At the r2SCAN+rVV10 level, RuCrO5 in Imm2, #44 shows a maximum local magnetic moment of 1.31 μ_B, a μ0M of 0.00 T and a modulus of the electron spin polarization P(EF) of 0.00 %.
According to r2SCAN, Mo2Rh5Ir in Amm2 has a maximum ρλ over the transport axes of 10.3 ×10⁻¹⁶ Ω m².
According to HSE06, PbGa2Mn5 in I-4m2, #119 (remark: not the ground state) has a formation energy per atom of 0.03 eV atom⁻¹.
According to PBEsol, the neutral point defect V_Sn (site 4 of 4) in SiSn in P3m1, #156 (Sn-rich case, periodic cell with 32 atoms) (remark: doubtful) has a formation enthalpy of 2.93 eV.
At the r2SCAN+U level, PuTlLiCl6 in P-31c, #163 shows an EFG Vzz (Cl) of 5.84 ×10²¹ V/m², an EFG asymmetry parameter η at the Cl site of 0.62, a modulus of the chlorine nuclear quadrupole coupling e²Qq/h of 11.5 MHz and a highest Cl NQR frequency of 6.12 MHz.
At the r2SCAN level, IrVZr in Imma, #74 shows a mean Bader effective charge QB of Zr of 1.53 e, a mean Bader effective charge QB of V of 0.54 e and a mean Bader effective charge QB of Ir of -2.07 e.
According to r2SCAN+rVV10, Sn2PaLi3Te6 in C2/m, #12 has an EFG Vzz (Sn) of -0.91 ×10²¹ V/m² and an EFG asymmetry parameter η at the Sn site of 0.61.
At the r2SCAN level, InZn2La8 in C2/m, #12 shows a per-atom electron population of the occupied La(5d) states of 2.4, an occupied La 5d band centre relative to EF of -1.09 eV, a per-atom electron population of the occupied La(4f) states of 0.1, an occupied La 4f band centre relative to EF of -0.74 eV, a per-atom electron population of the occupied Zn(3d) states of 9.9 and an occupied Zn 3d band centre relative to EF of -7.16 eV.
At the r2SCAN level, Sc5CsS8 in C2/m, #12 (T = 300 K) shows a force from third-order IFCs as % of that from second-order IFCs at classical thermal displacements of 18, a % of heat-carrying phonon scattering from 4ph processes of 9 and a percentage contribution of tunneling to thermal conductivity of 7.
According to HSE06, CuLiPo in F-43m, #216 (remark: without spin-orbit coupling) has a calculated Eg of 0.43 eV.
In experiments on the interface of GaAs with AlAs, the conduction band offset is 0.29 eV (AlAs's edge is the higher, 300 K). At the r2SCAN+rVV10 level, the AlAs(100) (F-43m)/GaAs(100) (F-43m) heterointerface, fit 2 (remark: this method missed its lab check) shows a conduction band discontinuity ΔEc (positive if higher in AlAs) of 0.20 eV.
At the r2SCAN+rVV10 level, NbPt2S2Se4 in P3m1 shows a formation energy per atom of -0.65 eV atom⁻¹.
At the r2SCAN level, Sr3BaO8 in Fmmm, #69 (-3% uniaxial strain parallel to [001]) shows a strain energy of 9.597 meV per atom and a uniaxial normal stress (compression negative) of -6.548 GPa.
At the r2SCAN+rVV10 level, CrMn3S8 in R-3m, #166 shows a shear elastic modulus of 18.5 GPa, an E of 47.4 GPa, a Poisson's ratio ν of 0.28, a density ρ of 3.58 g/cm3, a bulk modulus (K) of 27.8 GPa and an A^U of 5.4.
According to r2SCAN+rVV10 with HSE06 band edges, Ag(100) (Fm-3m) on ScF3(100) (Pm-3m) (remark: this method failed a lab check: a barrier's change between two metals on one substrate) has an electron injection barrier of 1.49 eV and a hole injection barrier of 7.30 eV.
At the r2SCAN level, Cu3Pt4Hf in I4/mmm, #139 shows a maximum ρλ over the transport axes of 22.3 ×10⁻¹⁶ Ω m².
At the LDA level, Ni2YGeAs in Fmm2, #42 shows a cell volume per atom of 15.0 Å³ per atom.
According to r2SCAN, monteponite (cadmium oxide) has a Raman scattering efficiency of the most intense mode of 0 ×10⁻⁹ per cm per sr and a total Raman scattering efficiency S of 0 ×10⁻⁹ per cm per sr.
According to r2SCAN shifted to the HSE06 gap, HfCrAgS4 in P2/m, #10 has a static refractive index n(0) of 2.92, an optical permittivity ε_opt of 8.53, a refractive index at a wavelength of 589 nm of 3.52, an optical birefringence (λ → ∞) of 0.209, a birefringence at 589 nm of 0.460 and a direct absorption onset at α = 1 μm⁻¹ of 1.78 eV.
At the r2SCAN+U level, TiLa3O6 in P21/m, #11 shows a cell volume per atom of 14.6 Å³ per atom.
According to r2SCAN+rVV10, C30H30N2O16Y2 in P-1, #2 has an effective mass of holes at an angle of 11° to [01−1] of 7.2 mₑ and an effective hole mass along a direction 17 degrees from the crystallographic b axis of 30 mₑ.
At the r2SCAN level, GeIrTe in P21/c, #14 shows a per-atom electron population of the occupied Ge(4s) states of 1.5, a DOS-weighted average of E − E_VBM over occupied Ge 4s states of -8.37 eV, a per-atom electron population of the occupied Ge(4p) states of 2.6, a DOS-weighted average of E − E_VBM over occupied Ge 4p states of -3.31 eV, a per-atom electron population of the occupied Ir(5d) states of 8.1 and a DOS-weighted average of E − E_VBM over occupied Ir 5d states of -2.92 eV.
At the r2SCAN+rVV10 with HSE06 band edges level, TiW(100) (Fd-3m) [bcc (100)] on TiO2(100) (P42/mnm) (remark: this method failed a lab check: a barrier's change between two metals on one substrate) shows an electron injection barrier of 0.46 eV and a hole injection barrier of 2.92 eV.
At the r2SCAN level, Sc2Ba3O6 in I4/mmm, #139 shows an EFG Vzz (Sc) of 5.32 ×10²¹ V/m², an EFG asymmetry parameter η at the Sc site of 0.00, a modulus of the scandium nuclear quadrupole coupling e²Qq/h of 28.3 MHz and a highest Sc NQR frequency of 6.06 MHz.
At the HSE06 level, CuScAs2O7 in C2 shows an optical permittivity ε_opt of 3.50, a refractive index of 1.87, a birefringence magnitude of 0.101, a R (below Eg) of 0.092 and a high-frequency polarizability α∞ of 15.1 Å³ per formula unit.
According to r2SCAN, Co6ScAs4 in P-6m2, #187 has a largest local spin moment inside an integration sphere of 1.04 μ_B.
According to PBEsol+DMFT at 600 K with a fixed double counting, paramagnetic, Ti6MnC6N in R-3 (double counting: fixed, bands: pbesol, kelvin: 600) has a DMFT bandgap Eg in the PM phase of 0.0 eV, a maximum persistent local magnetic moment along one axis in the paramagnetic state (DMFT) of 1.72 μ_B and a maximum root-mean-square z component of the instantaneous local moment in DMFT of 2.43 μ_B.
According to HSE06, Be2SrK2Cl8 in R-3m, #166 has a calculated direct gap Eg^dir of 6.53 eV and a calculated Eg^SOC of 6.43 eV.
At the r2SCAN level, Al3GaO6 in P-1, #2 shows a closest Al–O contact distance of 1.75 angstrom and a closest Ga–O contact distance of 1.82 angstrom.
According to r2SCAN, AgInHfS4 in Imma has an effective mass of holes in the a direction of 0.41 mₑ, a hole effective mass along the c axis of 1.1 mₑ and an effective mass of holes in the b direction of 2.0 mₑ.
At the r2SCAN level, Ag2CaGeS4 in I-42m, #121 shows an electron DOS mass mde of 0.26 mₑ, a conduction band effective density of states Nc at 300 K of 3.3e+18 per cm³, an E_CB2 − E_CB1 of 1.30 eV, an effective hole mass of 0.42 mₑ, a density of states effective mass of holes of 0.53 mₑ and an effective density of states in the valence band at 300 K of 9.7e+18 per cm³.
At the r2SCAN level, Ca3Ag2Zn9 in Immm (remark: metallic, and in good metals electrons carry most of the heat) shows a B/G ratio of 2.01, a compressional wave velocity of 4.27 km s⁻¹, a S-wave velocity VS of 2.34 km s⁻¹, a mean acoustic wave velocity of 2.61 km s⁻¹, a characteristic Debye temperature Θ of 293 K and a κ_min of 0.71 W/(m·K).